First-principles data

| compound | symmetry | theory | unit cell volume (hexagonal axes) [Å³] | number of atoms in the cell | volume per atom [Å³] |
|---|---|---|---|---|---|
| CdLuAsS | R3m | DFT (PBEsol) | 333.8 | 12 | 27.81 |